Mg4Rh2PtAu [R-3m] (+0.5% biaxial strain in the (0001) plane) was studied in PET-OMAD-S (machine-learned potential), where its energy relative to the unstrained structure equals 0.595 meV/atom and its half-trace of the in-plane stress tensor (compression negative) equals 1.246 GPa.
Within PBEsol+DMFT at 600 K with a fixed double counting, paramagnetic, Mn13Fe2 [No. 2] is found to have a DMFT bandgap Eg in the PM phase of 0.0 eV, a max. local √⟨m_z²⟩ (DMFT) of 3.57 μ_B and a largest dynamically screened local magnetic moment along a single axis in the paramagnetic phase (DMFT) of 3.35 μ_B.
Within HSE06, a (11-20) surface slab of ScInS2 (about 7 Å thick (on the ordered crystal's own axes)) is found to have an ionization potential of 5.22 eV.
Sr2LuSbO6 [C2/m] (on the lattice of Sr2LuBiO6) was studied in r2SCAN0, where its calculated Eg^dir equals 6.175 eV.
Sc2PtGa [No. 123] was studied in r2SCAN, where its Fermi-level DOS including spin-orbit effects equals 0.38 per eV per atom.
TlYCu2F8 [I422] was studied in r2SCAN shifted to the HSE06 gap, where its ordinary-ray index of refraction at a wavelength of 589 nm equals 1.63 and its RI at 589 nm (along c) equals 1.65.
Within r2SCAN with spin–orbit coupling, HgCdSe2 [P3m1] is found to have a spin-splitting energy ΔE (VB) of 0.00 meV, a valence-band linear Rashba/Dresselhaus spin-splitting coefficient of 0.18 eV Å, a conduction-band spin splitting of 7 meV and a conduction band spin splitting parameter αc of 1.5 eV Å.
Within r2SCAN, YNi2Al [No. 194] is found to have a spectral width of the hyperbolic regime of 0.00 eV and an absorptive part ε2 of the interband dielectric function averaged from 800 to 2500 nm of 25.
Within HSE06, Mg2Hf2Zr [No. 139] is found to have an average volume per atom of 22.6 Å³ per atom.
Within r2SCAN, BaCa2RhO5 [No. 71] is found to have a 1D u_rms(Ba) at 298 K of 0.084 angstrom, a 1D u_rms(Ca) at 298 K of 0.074 angstrom, a 1D u_rms(Rh) at 298 K of 0.053 angstrom and a 1D u_rms(O) at 298 K of 0.090 angstrom.
Within r2SCAN with spin–orbit coupling, As2Se3 [No. 166] (remark: The undoped crystal's own electrons and holes change the coefficient by 10 μV/K or more up to 10¹⁸ per cm³ at 600 K and up to 10¹⁹ at 900 K, and the second set's often at heavier doping and lower temperature too. Those values, of which some even have their sign reversed, hang on the gap, and on giving electrons and holes the same relaxation time. r2SCAN usually makes a gap too narrow. HSE06 gives these bands a gap of 0.74 eV) is found to have an undoped electrical conductivity over relaxation time along the a axis at 300 K of 0.00015 ×10¹⁸ per Ω m s, an undoped electrical conductivity over relaxation time along the a axis at 600 K of 0.075 ×10¹⁸ per Ω m s, an undoped electrical conductivity over relaxation time along the a axis at 900 K of 0.83 ×10¹⁸ per Ω m s, an undoped conductivity σ along lattice vector c divided by scattering time τ at 300 K of 6.1e-05 ×10¹⁸ per Ω m s, an undoped conductivity σ along lattice vector c divided by scattering time τ at 600 K of 0.032 ×10¹⁸ per Ω m s and an undoped conductivity σ along lattice vector c divided by scattering time τ at 900 K of 0.35 ×10¹⁸ per Ω m s.
Rb2WBr4Cl2 [No. 12] was studied in HSE06, where its magnitude of the largest W magnetic moment within atomic spheres equals 1.20 μ_B.